Calculated properties

Bi4Ti3O12 (Pc, no. 7), titanium antisite on the bismuth site (TiBi), 2a site at (0.45, 0.25, 0.74) by r2SCAN with HSE06 band edges => emission width at 300 K (hole capture at charge 0) 0.60 eV
CaBePF (P4/nmm, no. 129) by HSE06 => calculated band gap 2.04 eV
NbCoSi2 (P4/nmm, no. 129) by PBEsol+SOC => density of states within about 0.2 eV of the Fermi level 0.528 states/eV per atom
CuScSnSe3 (P21/m, no. 11) by HSE06 => calculated band gap 1.56 eV
CsSrScBr6 (P-31c) by r2SCAN+rVV10 => field gradient Vzz (Cs) -2.11 ×10²¹ V/m², field gradient's asymmetry (Cs) 0.00, quadrupole coupling size (Cs) 0.175 MHz, highest NQR line (Cs) 0.038 MHz, field gradient Vzz (Sr) 2.18 ×10²¹ V/m², field gradient's asymmetry (Sr) 0.00
Fm-3m YSe(100) on Fm-3m AgBr(100) by r2SCAN+rVV10 (remark: this method failed a lab check: work of separation) => work of separation 0.97 J/m²
GdMo5O8 (P21/c) by r2SCAN+U shifted to the HSE06 gap => calculated onset above band gap 0.02 eV, onset of direct absorption at 10 per μm 1.92 eV, direct absorption at 589 nm 8.5 per μm, efficiency of an ideal solar cell 0.5 μm thick by direct absorption 30.7 %
ZnBeTe2 (P-4m2, no. 115) by r2SCAN+rVV10 => density 5.41 g/cm³, energy above competing phases 18 meV/atom, cohesive energy 3.11 eV/atom
Zr4VRu5 (P4/mmm, no. 123) by r2SCAN => electrons per atom (filled shells, Zr 4d) 2.9, band centre from the Fermi level (filled shells, Zr 4d) -2.99 eV, electrons per atom (filled shells, V 3d) 3.7, band centre from the Fermi level (filled shells, V 3d) -2.38 eV, electrons per atom (filled shells, Ru 4d) 7.4, band centre from the Fermi level (filled shells, Ru 4d) -2.86 eV
Ga2CrVO6 (R3, no. 146) by r2SCAN+U => bulk modulus 229 GPa
Ca2Bi2O2S3 (C2/m, no. 12) by r2SCAN => bulk over shear modulus 2.12, longitudinal sound speed 3.95 km/s, transverse sound speed 2.13 km/s, mean sound speed 2.37 km/s, Debye temperature 253 K, minimum lattice thermal conductivity 0.58 W/(m K)
Ba2TiS4 (P21/m, no. 11), conduction electrons by r2SCAN+SOC => Seebeck coefficient at 300 K (doping 1e+18 per cm³) -620 μV/K, Seebeck coefficient at 300 K (doping 1e+19 per cm³) -422 μV/K, Seebeck coefficient at 300 K (doping 1e+20 per cm³) -225 μV/K, Seebeck coefficient at 300 K (doping 1e+21 per cm³) -49 μV/K